crystal, space group, functional, result
Mn3Si, Pm-3m, DFT (LDA), unit cell volume 43.05 Å³; number of formula units Z 1
Na2MgH4, "I4/mmm, no. 139", rMS-RPBEl, unit cell volume 182.6 Å³; number of formula units Z 2
ScNb2Ru5B2, "Cmmm, no. 65", DFT (r2SCAN), unit cell volume 537.2 Å³; number of atoms in the cell 40; volume per atom 13.43 Å³
SrAl2PbO6, "P4/mmm, no. 123", MACE-MPA-0 (machine-learned potential), unit cell volume 113.4 Å³; number of atoms in the cell 10
double perovskite Ba2InTaO6, -, r2SCANh, unit cell volume (Z = 4) 568.8 Å³
SrNb2Se6, "P-31m, no. 162", rSCAN, unit cell volume 255.4 Å³; number of atoms in the cell 9
KSnFI2, "P21/m, no. 11", r2SCAN+rVV10, unit cell volume (Z = 2) 314.0 Å³
Li3Ti4Ir4CuSi4, P-43m, DFT (r2SCAN), unit cell volume 212.0 Å³; number of atoms in the cell 16
TaWO4, Cmmm, DFT (r2SCAN), unit cell volume 136.4 Å³; number of formula units Z 2
Rb3K3Zn4Sn3Se13, "R3m, no. 160", r2SCAN+rVV10, unit cell volume (hexagonal axes) 2774 Å³; number of formula units Z 3
C49 HfSi2, Cmcm, DFT (r2SCAN), unit cell volume (12 atoms) 194.3 Å³
zinc-blende GaN, "F-43m, no. 216", DFT-PBEsol, unit cell volume (8 atoms) 90.90 Å³
theta-Al2O3, -, SevenNet-0 (machine-learned potential), unit cell volume 192.9 Å³; number of atoms in the cell 20; volume per atom 9.645 Å³
Mn2Rh3Ge, "P-3m1, no. 164", MACE-MPA-0 (machine-learned potential), unit cell volume (Z = 1) 84.57 Å³
Hf2MnRh, "P4/mmm, no. 123", PET-OMat-S (machine-learned potential), unit cell volume 65.81 Å³; number of formula units Z 1
HS, "F-43m, no. 216", DFT (LDA), unit cell volume (Z = 4) 80.16 Å³
Pb2AlSnS5, "Cmc21, no. 36", DFT (r2SCAN), unit cell volume 851.0 Å³; number of formula units Z 4; volume per atom 23.64 Å³
Ag2CdSnSe3Te, Amm2, DFT (r2SCAN), unit cell volume (32 atoms) 947.5 Å³; volume per atom 29.61 Å³
ZrBe2, "P6/mmm, no. 191", DFT-PBE, unit cell volume 40.83 Å³; number of formula units Z 1
Ga6InSb7, R3m, DFT-PBE, unit cell volume (hexagonal axes) 1300 Å³; number of atoms in the cell 42
Ta2O2Cl5, "C2/m, no. 12", r2SCAN+rVV10, unit cell volume 772.6 Å³; number of atoms in the cell 36
Cu4Cd2SiGeS8, "Pm, no. 6", DFT-PBEsol, unit cell volume 303.9 Å³; number of formula units Z 1; volume per atom 18.99 Å³
NbW3Ni4Ge4, "Pm, no. 6", DFT-PBEsol, unit cell volume 161.1 Å³; number of formula units Z 1
Hf2Si2TeSe, "P4mm, no. 99", r2SCAN+rVV10, unit cell volume 121.1 Å³; number of formula units Z 1
Ba2Ti2S5O, "I4/mmm, no. 139", MACE-MPA-0 (machine-learned potential), unit cell volume 420.3 Å³; number of atoms in the cell 20
ordered PbS0.5Se0.5, "P4/mmm, no. 123", DFT-PBEsol, unit cell volume 108.0 Å³; number of atoms in the cell 4
HfWCr4, "F-43m, no. 216", DFT (r2SCAN), unit cell volume 329.0 Å³; number of atoms in the cell 24
Sc4GaC2Sb, P-6m2, DFT-PBEsol, unit cell volume 137.1 Å³; number of atoms in the cell 8
HfTiGe2O8, "Imm2, no. 44", hybrid DFT (HSE06), unit cell volume 248.3 Å³; number of formula units Z 2
HfO2, P42/nmc, DFT (LDA), unit cell volume (Z = 2) 63.55 Å³
TaMoAuAl5, "Pmm2, no. 25", DFT-PBEsol, unit cell volume 123.3 Å³; number of atoms in the cell 8
Ta3Hg, "Pm-3m, no. 221", DFT-PBE, unit cell volume (Z = 1) 73.99 Å³; volume per atom 18.50 Å³